DFT results

SCAN run on Hf3Ti4N7 in R-3m, #166 finished: unit cell volume (hexagonal axes, 42 atoms) = 432.6 Å³